With PBEsol+DMFT, we obtain for Sn8Ru in P-62m an electronic heat capacity coefficient γ of 13.860 mJ/(mol K²).
Calculations on Nb14TaGe in P4/mmm with r2SCAN yield an energy above hull of 47 meV/atom, a cohesive energy of 6.42 eV/atom, a states at Fermi level of 1.20 per eV per atom, an unenhanced Sommerfeld coefficient of 45.3 mJ/(mol K²), a density of 9.02 g/cm³ and a formation energy with spin-orbit coupling of -0.051 eV/atom.
With r2SCAN+rVV10, we obtain for InBr3 in C2/m a vibrational entropy (50 K) of 33.6 J/(mol K), a vibrational entropy (100 K) of 78.0 J/(mol K), a vibrational entropy (200 K) of 138.4 J/(mol K), a vibrational entropy (298 K) of 176.4 J/(mol K), a vibrational entropy (600 K) of 245.2 J/(mol K) and a vibrational entropy (1000 K) of 295.6 J/(mol K). When it is measured, the standard entropy is 178.7 J/(mol K) (298 K).
Calculations on AuAg2F in R3m with r2SCAN yield an energy above hull of 0.0 meV/atom, a cohesive energy of 3.15 eV/atom, a states at Fermi level of 0.15 per eV per atom, an unenhanced Sommerfeld coefficient of 1.44 mJ/(mol K²), a density of 11.6 g/cm³ and a formation energy with spin-orbit coupling of -0.640 eV/atom.
With r2SCAN, we obtain for Fe5B2 in Cmmm an energy above hull of 21 meV/atom, a cohesive energy of 5.29 eV/atom, a states at Fermi level of 0.35 per eV per atom, an unenhanced Sommerfeld coefficient of 5.81 mJ/(mol K²) and a density of 7.34 g/cm³.
With r2SCAN, we obtain for Zn15Cu2Hf2 in R-3m an energy above hull of 33 meV/atom, a cohesive energy of 2.37 eV/atom, a states at Fermi level of 0.25 per eV per atom, an unenhanced Sommerfeld coefficient of 11.0 mJ/(mol K²), a density of 8.96 g/cm³ and a formation energy with spin-orbit coupling of -0.129 eV/atom.
Calculations on Th2Ni17-type Fe17Yb2 with r2SCAN yield an energy above hull of 58 meV/atom, a cohesive energy of 4.33 eV/atom, a states at Fermi level of 0.87 per eV per atom, an unenhanced Sommerfeld coefficient of 39.1 mJ/(mol K²), a density of 8.26 g/cm³ and a formation energy with spin-orbit coupling of 0.044 eV/atom. In experiments on it, the density is 8.508 g/cm³ (Th2Ni17 type, X-ray density).
With r2SCAN, we obtain for ZnAuLaSr in F-43m an energy above hull of 81 meV/atom, a cohesive energy of 3.17 eV/atom, a states at Fermi level of 0.67 per eV per atom, an unenhanced Sommerfeld coefficient of 6.36 mJ/(mol K²), a density of 7.47 g/cm³ and a formation energy with spin-orbit coupling of -0.524 eV/atom.
Calculations on RhCa6Te2 in P-62m with r2SCAN+rVV10 yield an energy above hull of 95 meV/atom, a cohesive energy of 3.57 eV/atom, a states at Fermi level of 0.28 per eV per atom, an unenhanced Sommerfeld coefficient of 5.85 mJ/(mol K²), a density of 3.73 g/cm³ and a formation energy with spin-orbit coupling of -0.883 eV/atom.
Calculations on PbCa2Si3O9 in P-1 with r2SCAN yield an isochoric heat capacity (50 K) of 44 J/(mol K), an isochoric heat capacity (100 K) of 110 J/(mol K), an isochoric heat capacity (200 K) of 202 J/(mol K), an isochoric heat capacity (298 K) of 258 J/(mol K), an isochoric heat capacity (600 K) of 332 J/(mol K) and an isochoric heat capacity (1000 K) of 357 J/(mol K).
With r2SCAN, we obtain for PdMg6Li2 in P-3m1 an energy above hull of 20 meV/atom, a cohesive energy of 2.15 eV/atom, a states at Fermi level of 0.32 per eV per atom, an unenhanced Sommerfeld coefficient of 6.75 mJ/(mol K²) and a density of 2.55 g/cm³.
Calculations on Pt3La6Ge in P21/m with r2SCAN yield an energy above hull of 60 meV/atom, a cohesive energy of 5.42 eV/atom, a states at Fermi level of 0.95 per eV per atom, an unenhanced Sommerfeld coefficient of 22.3 mJ/(mol K²), a density of 8.10 g/cm³ and a formation energy with spin-orbit coupling of -0.951 eV/atom.
With r2SCAN, we obtain for LaCa2Sr in R-3m an energy above hull of 65 meV/atom, a cohesive energy of 2.41 eV/atom, a states at Fermi level of 1.11 per eV per atom, an unenhanced Sommerfeld coefficient of 10.44 mJ/(mol K²) and a density of 2.83 g/cm³.
With PBEsol+DMFT, we obtain for AlCo2Ru in Fm-3m an electronic heat capacity coefficient γ of 113.20 mJ/(mol K²).
With r2SCAN, we obtain for Sc11Pd4In9 in Cmmm an energy above hull of 2 meV/atom, a cohesive energy of 4.16 eV/atom, a states at Fermi level of 0.45 per eV per atom, an unenhanced Sommerfeld coefficient of 25.2 mJ/(mol K²) and a density of 6.46 g/cm³.
With r2SCAN, harmonic, we obtain for TiZrHfSi4SbSe in Amm2 a ratio of the lowest phonon gap's upper edge to its lower (1 if there is no gap) by r2SCAN of 1, a zero-point energy by r2SCAN of 42.2 meV per atom and a vibrational entropy at 298 K by r2SCAN of 234.9 J/(mol K).
With r2SCAN+rVV10, we obtain for CrTeSe4 in P2/m an energy above hull of 13 meV/atom, a cohesive energy of 3.18 eV/atom, a states at Fermi level of 0.27 per eV per atom, an unenhanced Sommerfeld coefficient of 3.78 mJ/(mol K²), a density of 5.73 g/cm³ and a formation energy with spin-orbit coupling of -0.336 eV/atom.
With PBEsol+DMFT, we obtain for the (0001) face of GaZn8Ni6 in R-3 (9.7 Å slab) an electronic heat capacity coefficient γ of 27.45 mJ/(mol K²).
Calculations on TcU3Tl3S8 in R-3m with r2SCAN+rVV10 yield an energy above hull of 119 meV/atom, a cohesive energy of 4.91 eV/atom, a states at Fermi level of 0.35 per eV per atom, an unenhanced Sommerfeld coefficient of 12.3 mJ/(mol K²), a density of 7.10 g/cm³ and a formation energy with spin-orbit coupling of -1.127 eV/atom.
With r2SCAN, we obtain for Os2Nd in P63/mmc (remark: 4f levels left out) an energy above hull of 0.0 meV/atom, a states at Fermi level of 0.98 per eV per atom, an unenhanced Sommerfeld coefficient of 6.90 mJ/(mol K²), a density of 15.51 g/cm³ and a formation energy with spin-orbit coupling of -0.176 eV/atom.
Calculations on Nb4SnGeC2 in P-6m2 with r2SCAN yield an energy above hull of 39 meV/atom, a cohesive energy of 6.55 eV/atom, a states at Fermi level of 0.49 per eV per atom, an unenhanced Sommerfeld coefficient of 9.20 mJ/(mol K²), a density of 8.06 g/cm³ and a formation energy with spin-orbit coupling of -0.539 eV/atom.
Calculations on the (10-10) face of RhSr6Sb2 in P-62m (7.5 Å slab) with PBEsol+DMFT yield an electronic heat capacity coefficient γ of 14.184 mJ/(mol K²).
With PBEsol+DMFT, we obtain for Pt12Mo in Im-3 an electronic heat capacity coefficient γ of 35.33 mJ/(mol K²).
With r2SCAN, we obtain for IrZrBa2O6 in Fm-3m an energy above hull of 2 meV/atom, a cohesive energy of 6.13 eV/atom, a states at Fermi level of 0.36 per eV per atom, an unenhanced Sommerfeld coefficient of 8.4 mJ/(mol K²), a density of 7.87 g/cm³ and a formation energy with spin-orbit coupling of -2.751 eV/atom.